Task: estimate the HSE result for calcium imide (CaNH) (space group Pnma).
Answer: theoretical band gap 2.67 eV

Task: estimate the r²SCAN result for SnCo₃Ti₂ (space group P-3m1).
Answer: states at Fermi level with spin-orbit coupling 0.26 per eV per atom

Task: estimate the HSE06 with spin–orbit coupling result for positive charge carriers (holes) in potassium uranate (K₂UO₄) (space group I4/mmm).
Answer: Seebeck coefficient at 900 K (doping 1e+18 per cm³) 783 μV/K, Seebeck coefficient at 900 K (doping 1e+19 per cm³) 585 μV/K, Seebeck coefficient at 900 K (doping 1e+20 per cm³) 386 μV/K and Seebeck coefficient at 900 K (doping 1e+21 per cm³) 189 μV/K

Q: What does HSE give for Hf₂V₂O₁₂S (space group Cc)?
A: The theoretical band gap is 4.59 eV.

Q: What does r2SCAN+U shifted to the HSE06 gap give for SrMo₃O₁₄P₂ (space group P2₁/m)?
A: The refractive index at 589 nm (along b) is 1.99, the refractive index at 589 nm (at 41° from a) is 2.08 and the refractive index at 589 nm (at 19° from c) is 2.19.

Q: What does r2SCAN shifted to the HSE06 gap give for RhSr₂F₇ (space group P2₁/c)?
A: The onset of direct absorption at 1 per μm is 4.64 eV, the theoretical onset above band gap is 0.11 eV, the onset of direct absorption at 10 per μm is 7.54 eV, the direct absorption at 589 nm is 0.00 per μm and the efficiency of an ideal solar cell 0.5 μm thick by direct absorption is 0.0 %.

Q: What does r2SCAN+rVV10 give for AuK₂P (space group Cmcm)?
A: The highest phonon frequency is 328 cm-1, the mean phonon frequency is 131 cm-1, the Debye temperature of the mean phonon frequency is 251 K, the widest phonon gap is 29 cm-1, the zero point energy is 24.3 meV/atom and the isochoric specific heat at 298 K is 0.312 J/(g K).

Task: estimate the MACE-MPA-0 (machine-learned potential) result for Nb₂Hf₂CN (space group P3m1).
Answer: bulk modulus 198 GPa

Task: estimate the HSE result for WAl3 (space group P4/mmm).
Answer: theoretical band gap 0.00 eV

Task: estimate the r²SCAN result for the (013) surface of Y8Si11 (space group Imm2) (ending in half a plane of Si over Y).
Answer: work function 3.82 eV

Q: What does r2SCAN0 give for YLaNa₂Se₄ (space group P2/m)?
A: The theoretical smallest direct gap is 3.753 eV.

Q: What does r2SCAN+rVV10 give for hexagonal Zr(10-10) grown on cubic CaO(100) (remark: this method failed a lab check: work of separation)?
A: The work of separation is 1.53 J/m².